Computed values

PET-OMAD-S (machine-learned potential) gives orthorhombic Zr$_3$B$_4$ (Immm, no. 71) an average volume per atom of 11.8 Å^3/atom.

r2SCAN gives orthorhombic ZrSc$_2$P (Cmcm, no. 63) an average volume per atom of 20.0 Å^3/atom.

r2SCAN gives monoclinic GaIn$_2$ (C2/m, no. 12) a mean atoms-in-molecules (AIM) basin volume for In of 25.1 Å³ and a mean atoms-in-molecules (AIM) basin volume for Ga of 21.3 Å³.

r2SCAN predicts that hexagonal Sn$_2$PdMg$_6$ (P$\bar{6}$2m, no. 189) has a density of states at the Fermi level of 0.34 per eV per atom.

r2SCAN gives the trigonal Sn$_2$Ca$_8$Te$_9$(01$\bar{1}$6) surface (P$\bar{3}$m1, no. 164) a surface energy γ of 0.39 J m-2.

PBEsol+SOC predicts that Pd5TlAs (P4/mmm) has a room-temperature resistivity of 13.0 μΩ·cm.

r²SCAN+U gives orthorhombic InMnBiO$_5$ (Pbam, no. 55) a mass density of 7.49 g/cm³ and an E$_{hull}$ (compound itself excluded from the hull) of 10 meV/atom.

r2SCAN predicts that tetragonal Al$_{14}$Ta (P4$_2$/mnm, no. 136) has a calculated band gap with SOC of 0.00 eV.